{"formula": "LaRu3Si7", "sg": "R-3c, No. 167", "xc": "r2SCAN", "magnitude of e²qQ/h at the Ru site [MHz]": 32.6, "highest NQR transition frequency for Ru [MHz]": 8.65}
{"formula": "La3Zn2In2", "sg": "C2/m, No. 12", "xc": "r2SCAN", "magnitude of e²qQ/h at the In site [MHz]": 199, "highest NQR transition frequency for In [MHz]": 30.5}
{"formula": "TiCoNiPt", "sg": "Pmmm, No. 47", "xc": "r2SCAN", "magnitude of e²qQ/h at the Co site [MHz]": 29.4, "highest NQR transition frequency for Co [MHz]": 6.03, "principal component of the electric field gradient at the nickel site [×10²¹ V/m²]": -0.21, "magnitude of e²qQ/h at the Ni site [MHz]": 0.839, "highest NQR transition frequency for Ni [MHz]": 0.420}
{"formula": "ScCo2B2C", "sg": "I4/mmm, No. 139", "xc": "r2SCAN", "magnitude of e²qQ/h at the Co site [MHz]": 31.6, "highest NQR transition frequency for Co [MHz]": 6.77, "principal component of the electric field gradient at the boron site [×10²¹ V/m²]": -1.25, "asymmetry parameter of the electric field gradient at B": 0.00, "magnitude of e²qQ/h at the B site [MHz]": 1.22, "highest NQR transition frequency for B [MHz]": 0.612}
{"formula": "KNa(OH)2", "sg": "I4/mcm, No. 140", "xc": "r2SCAN", "magnitude of e²qQ/h at the Na site [MHz]": 3.25, "highest NQR transition frequency for Na [MHz]": 1.62, "principal component of the electric field gradient at the oxygen site [×10²¹ V/m²]": 14.1, "asymmetry parameter of the electric field gradient at O": 0.02, "magnitude of e²qQ/h at the O site [MHz]": 8.73, "highest NQR transition frequency for O [MHz]": 2.62}
{"formula": "KLiBaBr4", "sg": "P21/m, No. 11", "xc": "r2SCAN+rVV10", "magnitude of e²qQ/h at the Li site [MHz]": 0.033, "highest NQR transition frequency for Li [MHz]": 0.017, "principal component of the electric field gradient at the barium site [×10²¹ V/m²]": -6.77, "asymmetry parameter of the electric field gradient at Ba": 0.68, "magnitude of e²qQ/h at the Ba site [MHz]": 38.6, "highest NQR transition frequency for Ba [MHz]": 20.8}
{"formula": "Sc12Co6Te", "sg": "Im-3", "xc": "r2SCAN", "magnitude of e²qQ/h at the Co site [MHz]": 53.0, "highest NQR transition frequency for Co [MHz]": 10.7, "principal component of the electric field gradient at the tellurium site [×10²¹ V/m²]": 0.00}
{"formula": "LiCaI3", "sg": "P21/m", "xc": "r2SCAN+rVV10", "magnitude of e²qQ/h at the Ca site [MHz]": 0.397, "highest NQR transition frequency for Ca [MHz]": 0.079}
{"formula": "C20H20CoN2O8", "sg": "P-1, No. 2", "xc": "r2SCAN+rVV10", "magnitude of e²qQ/h at the Co site [MHz]": 133, "highest NQR transition frequency for Co [MHz]": 27.0}
{"formula": "Nb2PdCu", "sg": "P4/mmm, No. 123", "xc": "r2SCAN", "magnitude of e²qQ/h at the Pd site [MHz]": 69.0, "highest NQR transition frequency for Pd [MHz]": 20.7, "principal component of the electric field gradient at the copper site [×10²¹ V/m²]": -0.64, "asymmetry parameter of the electric field gradient at Cu": 0.00, "magnitude of e²qQ/h at the Cu site [MHz]": 3.43, "highest NQR transition frequency for Cu [MHz]": 1.72}
{"formula": "ScCrO3", "sg": "P213, No. 198", "xc": "r2SCAN+U", "magnitude of e²qQ/h at the Cr site [MHz]": 2.90, "highest NQR transition frequency for Cr [MHz]": 1.45, "principal component of the electric field gradient at the oxygen site [×10²¹ V/m²]": 4.58, "asymmetry parameter of the electric field gradient at O": 0.34, "magnitude of e²qQ/h at the O site [MHz]": 2.84, "highest NQR transition frequency for O [MHz]": 0.833}
{"formula": "Ni(VO)2(PO4)2·4H2O", "sg": "I4/m", "xc": "r2SCAN+U", "magnitude of e²qQ/h at the V site [MHz]": 13.6, "highest NQR transition frequency for V [MHz]": 2.91, "principal component of the electric field gradient at the hydrogen site [×10²¹ V/m²]": 3.53, "asymmetry parameter of the electric field gradient at H": 0.10, "magnitude of e²qQ/h at the H site [MHz]": 0.244, "highest NQR transition frequency for H [MHz]": 0.189}